DFT results

crystal, space group, functional, result
Ta5Ir4Au, #123, DFT-r2SCAN, "electrons per atom (filled shells, Ta 5d) 4.0; band centre from the Fermi level (filled shells, Ta 5d) -2.82 eV; electrons per atom (filled shells, Ir 5d) 7.9; band centre from the Fermi level (filled shells, Ir 5d) -3.44 eV; electrons per atom (filled shells, Au 5d) 9.5; band centre from the Fermi level (filled shells, Au 5d) -5.53 eV"
Ga2AlN3, I-4m2, DFT-PBEsol, lowest optical phonon at the zone centre (negative if imaginary) 171.9 cm⁻¹